Computed values

Within r²SCAN, rhombohedral MnSrLi3N3 (space group R-3) is found to have a CV,m at 50 K of 15.2 J/(mol K), a CV,m at 100 K of 51.2 J/(mol K), a CV,m at 200 K of 114.4 J/(mol K), a CV,m at 298 K of 148.0 J/(mol K), a CV,m at 600 K of 183.2 J/(mol K) and a CV,m at 1000 K of 193.6 J/(mol K).
Within r²SCAN, tetragonal TiSrBaO4 (space group I4mm) is found to have a CV,m at 50 K of 30.1 J/(mol K), a CV,m at 100 K of 72.8 J/(mol K), a CV,m at 200 K of 123.2 J/(mol K), a CV,m at 298 K of 145.6 J/(mol K), a CV,m at 600 K of 165.9 J/(mol K) and a CV,m at 1000 K of 171.5 J/(mol K).
Within r2SCAN+rVV10, beta-zirconium nitride chloride (ZrNCl) is found to have a CV,m at 50 K of 8.4 J/(mol K), a CV,m at 100 K of 27.9 J/(mol K), a CV,m at 200 K of 49.5 J/(mol K), a CV,m at 298 K of 59.7 J/(mol K), a CV,m at 600 K of 70.2 J/(mol K) and a CV,m at 1000 K of 73.2 J/(mol K).
Within r²SCAN, tetragonal RuGaBiO6 (space group P42nm) is found to have a CV,m at 50 K of 22.5 J/(mol K), a CV,m at 100 K of 66.6 J/(mol K), a CV,m at 200 K of 134.1 J/(mol K), a CV,m at 298 K of 171.0 J/(mol K), a CV,m at 600 K of 207.9 J/(mol K) and a CV,m at 1000 K of 218.7 J/(mol K).